First-principles data

Q: What does HSE06 give for tetragonal gadolinium orthovanadate (GdVO₄) (I4₁/amd)?
A: The theoretical minimum direct energy gap is 4.52 eV and the theoretical energy gap including spin-orbit interaction is 4.52 eV.

Q: What does HSE06 give for rhombohedral CaBiO₃ (R3)?
A: The theoretical minimum direct energy gap is 3.00 eV and the theoretical energy gap including spin-orbit interaction is 2.79 eV.

Task: estimate the HSE06 result for rhombohedral Pr₂ZnGeO₆ (R3̄) (remark: 4f levels left out).
Answer: theoretical minimum direct energy gap 5.34 eV

Task: estimate the HSE06 result for La2MgGeO6 (R-3).
Answer: theoretical minimum direct energy gap 6.12 eV